Sc2Te in Pnma was studied in r2SCAN meta-GGA, where its phonon free energy Fph(50 K) equals 29 meV per atom, its phonon free energy Fph(100 K) equals 25 meV per atom, its phonon free energy Fph(200 K) equals 6 meV per atom, its phonon free energy Fph(298 K) equals -25 meV per atom, its phonon free energy Fph(600 K) equals -161 meV per atom and its phonon free energy Fph(1000 K) equals -402 meV per atom. Nb12WO33 in C2 was studied in r2SCAN meta-GGA, where its phonon free energy Fph(50 K) equals 69 meV per atom, its phonon free energy Fph(100 K) equals 67 meV per atom, its phonon free energy Fph(200 K) equals 58 meV per atom, its phonon free energy Fph(298 K) equals 41 meV per atom, its phonon free energy Fph(600 K) equals -45 meV per atom and its phonon free energy Fph(1000 K) equals -215 meV per atom. pyrite-type nickel disulphide was studied in r2SCAN meta-GGA, where its phonon free energy Fph(50 K) equals 46 meV per atom, its phonon free energy Fph(100 K) equals 45 meV per atom, its phonon free energy Fph(200 K) equals 33 meV per atom, its phonon free energy Fph(298 K) equals 13 meV per atom, its phonon free energy Fph(600 K) equals -91 meV per atom and its phonon free energy Fph(1000 K) equals -286 meV per atom. Within r2SCAN+U, beta-uranous-uranic oxide is found to have a phonon free energy Fph(50 K) of 54 meV per atom, a phonon free energy Fph(100 K) of 52 meV per atom, a phonon free energy Fph(200 K) of 40 meV per atom, a phonon free energy Fph(298 K) of 19 meV per atom, a phonon free energy Fph(600 K) of -84 meV per atom and a phonon free energy Fph(1000 K) of -276 meV per atom. Within r2SCAN+U, NaFeGe2O6 in C2/c is found to have a phonon free energy Fph(50 K) of 71 meV per atom, a phonon free energy Fph(100 K) of 70 meV per atom, a phonon free energy Fph(200 K) of 61 meV per atom, a phonon free energy Fph(298 K) of 45 meV per atom, a phonon free energy Fph(600 K) of -40 meV per atom and a phonon free energy Fph(1000 K) of -207 meV per atom. Within r2SCAN+U, Sr3YCoO6 in R-3c is found to have a phonon free energy Fph(50 K) of 56 meV per atom, a phonon free energy Fph(100 K) of 55 meV per atom, a phonon free energy Fph(200 K) of 45 meV per atom, a phonon free energy Fph(298 K) of 27 meV per atom, a phonon free energy Fph(600 K) of -67 meV per atom and a phonon free energy Fph(1000 K) of -248 meV per atom. Nb3AsTe3 in P63/m was studied in r2SCAN meta-GGA, where its phonon free energy Fph(50 K) equals 29 meV per atom, its phonon free energy Fph(100 K) equals 25 meV per atom, its phonon free energy Fph(200 K) equals 5 meV per atom, its phonon free energy Fph(298 K) equals -26 meV per atom, its phonon free energy Fph(600 K) equals -164 meV per atom and its phonon free energy Fph(1000 K) equals -407 meV per atom. Within r2SCAN meta-GGA, double perovskite Ca2InSbO6 is found to have a phonon free energy Fph(50 K) of 63 meV per atom, a phonon free energy Fph(100 K) of 61 meV per atom, a phonon free energy Fph(200 K) of 52 meV per atom, a phonon free energy Fph(298 K) of 36 meV per atom, a phonon free energy Fph(600 K) of -53 meV per atom and a phonon free energy Fph(1000 K) of -225 meV per atom. Within r2SCAN+rVV10, ZnPt3O8 in R-3m is found to have a phonon free energy Fph(50 K) of 71 meV per atom, a phonon free energy Fph(100 K) of 70 meV per atom, a phonon free energy Fph(200 K) of 61 meV per atom, a phonon free energy Fph(298 K) of 45 meV per atom, a phonon free energy Fph(600 K) of -37 meV per atom and a phonon free energy Fph(1000 K) of -200 meV per atom. LiGaI3 in P21/m was studied in r2SCAN+rVV10, where its phonon free energy Fph(50 K) equals 19 meV per atom, its phonon free energy Fph(100 K) equals 11 meV per atom, its phonon free energy Fph(200 K) equals -20 meV per atom, its phonon free energy Fph(298 K) equals -63 meV per atom, its phonon free energy Fph(600 K) equals -237 meV per atom and its phonon free energy Fph(1000 K) equals -527 meV per atom. Within r2SCAN meta-GGA, TmNiSb in F-43m is found to have a phonon free energy Fph(50 K) of 26 meV per atom, a phonon free energy Fph(100 K) of 22 meV per atom, a phonon free energy Fph(200 K) of 1 meV per atom, a phonon free energy Fph(298 K) of -31 meV per atom, a phonon free energy Fph(600 K) of -174 meV per atom and a phonon free energy Fph(1000 K) of -423 meV per atom. Na4SnS4 in P-421c was studied in r2SCAN meta-GGA, where its phonon free energy Fph(50 K) equals 32 meV per atom, its phonon free energy Fph(100 K) equals 29 meV per atom, its phonon free energy Fph(200 K) equals 10 meV per atom, its phonon free energy Fph(298 K) equals -19 meV per atom, its phonon free energy Fph(600 K) equals -151 meV per atom and its phonon free energy Fph(1000 K) equals -386 meV per atom.